{"compound": "CsInSb4", "space_group": "C2/c, #15", "method": "r²SCAN+rVV10", "formation enthalpy [eV/atom]": -0.29}
{"compound": "Ba2Cu3AmO6", "space_group": "P4/mmm, #123", "method": "r²SCAN+U", "formation enthalpy [eV/atom]": -2.08}
{"compound": "Sr6Al2Bi", "space_group": "Immm", "method": "r2SCAN", "formation enthalpy [eV/atom]": -0.35}
{"compound": "Hf5C2", "space_group": "P-3m1, #164", "method": "r2SCAN", "formation enthalpy [eV/atom]": -0.63}
{"compound": "Ag12In3Au", "space_group": "Fmm2, #42", "method": "HSE06", "formation enthalpy [eV/atom]": -0.07}
{"compound": "Si2GeS6", "space_group": "Fdd2, #43", "method": "r2SCAN", "formation enthalpy [eV/atom]": -0.66}
{"compound": "CuCNO", "space_group": "P6_3mc, #186", "method": "r2SCAN", "formation enthalpy [eV/atom]": -0.17}
{"compound": "Mg2CoNiAs2", "space_group": "Ibam, #72", "method": "r2SCAN", "formation enthalpy [eV/atom]": -0.46}
{"compound": "Ni4O(PO4)2", "space_group": "P21/c", "method": "r²SCAN+U", "formation enthalpy [eV/atom]": -1.86}
{"compound": "YCu5As", "space_group": "P4/mmm, #123", "method": "HSE06", "remark": "doubtful: it includes the strain energy of another functional's geometry", "formation enthalpy [eV/atom]": 0.07}
{"compound": "Sc6O", "space_group": "P-31m, #162", "method": "HSE06", "remark": "doubtful: it includes the strain energy of another functional's geometry", "formation enthalpy [eV/atom]": -0.87}
{"compound": "Nb4C2AsP", "space_group": "P-6m2", "method": "r2SCAN", "formation enthalpy [eV/atom]": -0.82}
{"compound": "CuMgPuSe3", "space_group": "P2_1/m, #11", "method": "r2SCAN", "formation enthalpy [eV/atom]": -1.33}
{"compound": "La6RhIr2N", "space_group": "R3, #146", "method": "r2SCAN", "formation enthalpy [eV/atom]": -0.78}
{"compound": "K2CdSiO4", "space_group": "I-4, #82", "method": "r2SCAN", "formation enthalpy [eV/atom]": -2.21}
{"compound": "K2AlH5", "space_group": "P4/mmm", "method": "PBEsol", "formation enthalpy [eV/atom]": -0.26}